At the r²SCAN level, Al1 La2 Ni6 Si1 (C2/m) shows an electrons per atom (filled shells, Al 3p) of 2.4, a band centre from the Fermi level (filled shells, Al 3p) of -2.87 eV, an electrons per atom (filled shells, Si 3p) of 3.1 and a band centre from the Fermi level (filled shells, Si 3p) of -3.68 eV.
At the r2SCAN+rVV10 level, zinc tungsten oxide (ZnWO₄) (C2/c) shows a computed band gap of 3.52 eV.
According to r2SCAN+rVV10, C₁₃H₁₁BF₂N₂O (P1̄) has a nearest neighbours (C–H) of 1.08 Å, a nearest neighbours (C–O) of 1.32 Å, a nearest neighbours (C–N) of 1.33 Å and a nearest neighbours (B–F) of 1.39 Å.
According to DD-RSH-CAM, N_{Te} in Ag2 Al1 In1 Te4 (I4̄) has a transition level above valence band (0/-1) of 0.05 eV and a transition level below conduction band (0/-1) of 1.80 eV.
According to r²SCAN, Ir1 O6 Ra2 Zn1 (Fm3̄m) has a mean Bader charge (Ra) of 1.65 e, a mean Bader charge (Zn) of 1.42 e, a mean Bader charge (Ir) of 2.17 e and a mean Bader charge (O) of -1.15 e.
According to LAK, Bi1 Mo1 Ti2 (P4/mmm) has a density of states within about 0.4 eV of the Fermi level of 0.644 states/eV per atom.
At the r2SCAN shifted to the HSE06 gap level, Al1 Ga1 Mg1 O4 (P4₁22) shows an onset of direct absorption at 1 per μm of 6.07 eV, a computed onset above band gap of 0.17 eV, an onset of direct absorption at 10 per μm of 6.66 eV, a direct absorption at 589 nm of 0.00 per μm and an efficiency of an ideal solar cell 0.5 μm thick by direct absorption of 0.0 %.
At the HSE level, Ir2 Si1 Sn1 Ta2 (Pm) shows a computed least direct gap of 1.71 eV, a computed band gap with spin-orbit coupling of 1.45 eV and a computed least direct gap with spin-orbit coupling of 1.63 eV.
According to r2SCAN+rVV10, As3 La6 S2 Te1 (C2/m) has a mean Bader charge (La) of 1.61 e, a mean Bader charge (As) of -1.78 e, a mean Bader charge (Te) of -1.35 e and a mean Bader charge (S) of -1.50 e.
According to r2SCAN + SOC, Cs3AuCl2 (Immm) has a r2SCAN gap with the coupling of 3.38 eV.
According to r²SCAN, Zn2(SeO3)F2 (Pnma) has a rms displacement at 298 K (O, a) of 0.104 Å, a rms displacement at 298 K (O, b) of 0.080 Å, a rms displacement at 298 K (O, c) of 0.102 Å, a rms displacement at 298 K (F, a) of 0.086 Å, a rms displacement at 298 K (F, b) of 0.119 Å and a rms displacement at 298 K (F, c) of 0.097 Å.
At the GGA-PBEsol level, HfTaF6 (Fm-3m) (remark: doubtful: a missing or small moment may come from starting with too little spin, or none) shows a lowest optical phonon at the zone centre (negative if imaginary) of 88.44 cm⁻¹.
According to r2SCAN+rVV10 with HSE06 band edges, Fd-3m Si(100) on R-3 BaSnF6(01-12), fit 3 has a valence offset (film less substrate) of 6.13 eV and a conduction offset (film less substrate) of -0.507 eV.
At the r²SCAN level, Co2 Ir5 Ni2 (C2/m) shows a resistivity times mean free path along worst axis of 13.2 ×10⁻¹⁶ Ω m² and a spin polarisation of current of 5 %.
At the r²SCAN level, MnPd3Au2 (Cmmm) shows a log moment slope with log volume of 0.08 and a hydrostatic bulk modulus of 158 GPa.
At the DFT-LDA level, Ge4 Mo1 Nb1 (C2/m) shows a density of states within about 0.2 eV of the Fermi level of 0.323 states/eV per atom.
According to r²SCAN, Ta1 Ti2 W5 (C2/m) ((001)-plane biaxial strain: +4.5%) has a volume of 16.9 Å³/atom.
At the MS-B86bl level, Ge1 Hf1 Ru1 (P6̄m2) shows a density of states within about 0.4 eV of the Fermi level of 0.635 states/eV per atom.
At the r²SCAN level, In1 Zn2 Zr1 (P4/mmm) shows a resistivity from phonons at 300 K (in the basal plane) of 15.28 μΩ cm, a resistivity from phonons at 300 K (along c) of 13.86 μΩ cm, an electron-phonon coupling constant λ of 0.255 and an electrons' mean free path at 300 K of 12.97 nm.
According to r2SCAN+rVV10 with HSE06 band edges, V_{Se} in Ag1 In5 Se8 (P4̄2m) (4n position, fractional coordinates 0.28, 0.28, 0.88) has a transition level above valence band (+1/0) of 0.15 eV and a transition level below conduction band (+1/0) of 1.03 eV.
According to r²SCAN, Ba1 O8 Sn1 V2 (C2/m) has a field gradient Vzz (Ba) of -16.0 ×10²¹ V/m², a field gradient's asymmetry (Ba) of 0.16, a quadrupole coupling size (Ba) of 91.0 MHz, a highest NQR line (Ba) of 45.7 MHz, a field gradient Vzz (Sn) of -2.04 ×10²¹ V/m² and a field gradient's asymmetry (Sn) of 0.94.
According to r²SCAN, Cu3 Ir1 Sc4 (R3̄m) has a colour CIELAB (L*) of 70, a colour CIELAB (a*) of 4, a colour CIELAB (b*) of 7 and a colour CIELAB (C*) of 8.
According to r2SCAN + SOC, holes in As1 Ge2 S2 (C2/m) (remark: The undoped crystal's own electrons and holes change the coefficient by 10 μV/K or more up to 10²¹ per cm³ at 300 K, up to 10²¹ at 600 K and up to 10²¹ at 900 K, and the second set's often at heavier doping and lower temperature too. Those values hang on the overlap, and on giving electrons and holes the same relaxation time. r2SCAN can close a real gap. HSE06 gives these bands no gap) has a Seebeck coefficient at 900 K (doping 1e+18 per cm³) of 15 μV/K, a Seebeck coefficient at 900 K (doping 1e+19 per cm³) of 15 μV/K and a Seebeck coefficient at 900 K (doping 1e+20 per cm³) of 14 μV/K.
According to r2SCAN+rVV10 shifted to the HSE06 gap, C₁₃H₉Cu₂IN₄ (P2₁/m) has a refractive index at 589 nm (at 31° from c) of 1.86, a refractive index at 589 nm (at 31° from a) of 2.28 and a refractive index at 589 nm (along b) of 2.51.